DFT results

1. ScAlTeO6 (P42nm), gap: HSE06, wavelength: 589, thickness: 500: r2SCAN with spin-orbit coupling, by independent particles and with the shift to HSE06's gap, where absorption reaches 1 per μm (remark: 0.68 eV above the gap) optical absorption edge (taken at α = 1 μm⁻¹, SOC included) 4.97 eV
2. Bi12TiO20 (I23), gap: HSE06, wavelength: 589, thickness: 500: r2SCAN with spin-orbit coupling, by independent particles and with the shift to HSE06's gap, where absorption reaches 1 per μm (remark: by direct transitions alone, 0.28 eV above the indirect gap) optical absorption edge (taken at α = 1 μm⁻¹, SOC included) 3.52 eV